Ru on Ge(001) by r2SCAN meta-GGA => interfacial energy σ 1.02 J m-2
FeNi₃Al [C2/m] by r2SCAN meta-GGA => EFG tensor eigenvalue V_zz for Fe 2.99 ×10²¹ V/m², Fe quadrupolar asymmetry parameter η_Q 0.61, EFG tensor eigenvalue V_zz for Al 0.04 ×10²¹ V/m², Al quadrupolar asymmetry parameter η_Q 0.17, magnitude of the Al quadrupole coupling constant 0.156 MHz, position of the highest-frequency peak in the aluminum NQR spectrum 0.047 MHz
Sc₂V₄Si₃C₃ [C2/c] by r2SCAN meta-GGA => Sc 3d contribution to N(E_F) in states per eV per Sc atom 0.48, V 3d contribution to N(E_F) in states per eV per V atom 1.30, Si 3p contribution to N(E_F) in states per eV per Si atom 0.14, C 2p contribution to N(E_F) in states per eV per C atom 0.079
Sc4NiPt2Ag [R-3m] by r2SCAN meta-GGA => E_form -0.86 eV atom⁻¹
Sr₃NiO₄ [R-3c] by HSE06 hybrid DFT => total magnetic moment per atom 0.25 μ_B/atom
SrPdTeO₆ [P312], at a temperature of 600 K by r2SCAN meta-GGA => 50% thermal conductivity accumulation frequency at 100 nm grain size 85 cm^-1, 90% thermal conductivity accumulation frequency at 100 nm grain size 278 cm^-1
Ca3InAs2N [Immm], electrons by r2SCAN + SOC (remark: The undoped crystal's own electrons and holes change the coefficient by 10 μV/K or more up to 10¹⁸ per cm³ at 300 K, up to 10¹⁹ at 600 K and up to 10²⁰ at 900 K, and the second set's often at heavier doping and lower temperature too. Those values hang on the gap, and on giving electrons and holes the same relaxation time. r2SCAN usually makes a gap too narrow. HSE06 gives these bands a gap of 0.02 eV) => peak τ-scaled power factor σS²/τ at room temperature under the constraint abs(S) ≥ 100 μV K⁻¹ 1.8 ×10¹⁰ W/(m K² s), peak τ-scaled power factor σS²/τ at 600 K under the constraint abs(S) ≥ 100 μV K⁻¹ 15 ×10¹⁰ W/(m K² s)
Y4PtSe2S [P2/m] by r2SCAN meta-GGA => plasma frequency ω_p 2.68 eV, Fermi-surface rms average of v_F 3.67 ×10⁵ m/s, bulk resistivity × electron mean free path 26.8 ×10⁻¹⁶ Ω m², min. plasma freq. 2.45 eV, highest plasma frequency ω_p in any direction 3.07 eV, product of resistivity and electron mean free path along the most favourable axis 21.2 ×10⁻¹⁶ Ω m²